{"formula": "Na3BP2", "sg": "P21/c, monoclinic", "xc": "diffusion Monte Carlo on cohesion (with LDA's fixed nodes, against r²SCAN+rVV10)", "correction by diffusion Monte Carlo to the cohesive energy [eV per atom]": -0.13}
{"formula": "calcium ferrite-type MgAl2O4", "sg": "Pnma", "xc": "diffusion Monte Carlo on cohesion (with LDA's fixed nodes, against r²SCAN)", "correction by diffusion Monte Carlo to the cohesive energy [eV per atom]": -0.06}
{"formula": "As2TeSe2", "sg": "P21/c", "xc": "diffusion Monte Carlo on cohesion (with LDA's fixed nodes, against r²SCAN)", "correction by diffusion Monte Carlo to the cohesive energy [eV per atom]": -0.02}
{"formula": "strontianite (SrCO3)", "sg": "Pnma, orthorhombic", "xc": "diffusion Monte Carlo on cohesion (with LDA's fixed nodes, against r²SCAN)", "correction by diffusion Monte Carlo to the cohesive energy [eV per atom]": -0.02}